First-principles data

| crystal | space group | method | remark | result |
|---|---|---|---|---|
| TiOF | #166 | r²SCAN | another spin order may be lower | total magnetic moment 1.00 μB per formula unit |
| HfTi2Al | #63 | r²SCAN | the magnetic order is undecided | net moment 0.00 μB/formula unit |
| ZnAl2SnP4 | #121 | r²SCAN | - | net moment 0.00 μB/formula unit |
| Li4CdP2 | #25 | r²SCAN+rVV10 | - | total spin moment 0.00 μB per formula unit |